r2SCAN gives C4CrMnY2 (Pmm2, no. 25) a conventional cell volume (8 atoms) of 102.7 Å³.
EAM (force field) gives AgAl2Au2Mg (P-3m1, no. 164) a unit cell volume of 108.4 Å³ and a number of formula units Z of 1.
EAM (force field) predicts that Cu3NiPt2 (Cm, no. 8) has a unit-cell volume of 145.1 Å³, a number of formula units Z of 2 and a volume per atom of 12.09 Å³.
r²SCAN+D3(BJ) predicts that Al5N6Sc (P31m, no. 157) has a conventional cell volume of 130.5 Å³, a number of formula units Z of 1 and a volume per atom of 10.87 Å³.